r²SCAN+rVV10 gives CeCu2Se3 (P21/m) a mean atomic volume of 22 Å³ per atom.
DFT-r2SCAN predicts that Cu3K4Cl10 (No. 139) has a shear modulus G of 14.3 GPa, a modulus of elasticity in tension of 37.5 GPa, a Poisson's ratio of 0.31, a mass density of 2.92 g/cm³, an inverse volume compressibility of 33.5 GPa and a universal anisotropy of 0.22.
DFT-r2SCAN predicts that Bi2B8O15 (P-1) has a hole mass 3° off the bc-plane normal of 0.83 m_0 and a hole effective mass at 2° from the b axis of 5.3 m_0.
HSE06 + SOC gives electrons in NH4In(HPO3)2 (P63mc) a maximum power factor divided by relaxation time at 300 K of 4.4 ×10¹⁰ W/(m K² s), a maximum power factor divided by relaxation time at 600 K of 13 ×10¹⁰ W/(m K² s) and a maximum power factor divided by relaxation time at 900 K of 22 ×10¹⁰ W/(m K² s).
DFT-r2SCAN predicts that GaCu2RuSc4(0001) (No. 166) (a half-occupied layer of Cu termination above Sc) has a mean surface energy γ of 1.57 J m⁻² and a mean direction-averaged surface stress (tensile positive) of 2.0 N/m.
DFT-r2SCAN predicts that PbRaSi2O6 (No. 63) (at 300 K) has a frequency below which phonons contribute 90% of κL of 578 1/cm.
DFT-r2SCAN predicts that GaInMg5 (No. 123) has an occupation n_4p per Ga atom of 3.7 and a mean energy of the filled gallium 4p states measured from the Fermi level of -2.25 eV.
DFT-r2SCAN gives Ga2MgGe (No. 123) a reflectance at a wavelength of 450 nm of 79 %, a reflectance at a wavelength of 550 nm of 84 %, a reflectance at a wavelength of 633 nm of 85 % and a reflectance at a wavelength of 650 nm of 86 %.
r²SCAN+rVV10 shifted to the HSE06 gap predicts that YTmRb2Te4 (No. 10) (remark: 4f levels left out) has a theoretical absorption threshold measured from the band-gap energy of 0.96 eV, a direct absorption edge (α = 10 μm⁻¹) of 3.00 eV, an α at 589 nm (direct transitions only) of 0.0087 per μm and a limiting efficiency of a 0.5-micrometre-thick solar cell based on the direct absorption spectrum of 4.1 %.
DFT-r2SCAN gives Al2CoCr (No. 123) a compression modulus of 127 GPa.
r²SCAN+U gives RbU(PO4)2 (P-3m1) an energy separation between the spin-up and spin-down valence band maxima of 0.09 eV and a conduction band edge splitting ΔEc between spin channels of 0.24 eV.
DFT-r2SCAN gives Zn3Zr3Hf2 (No. 71) a resistivity × MFP, worst axis of 37.3 ×10⁻¹⁶ Ω m².